Within DFT-r2SCAN, CaCu2 (P63/mmc) is found to have a net magnetic moment of 0.00 μB per formula unit.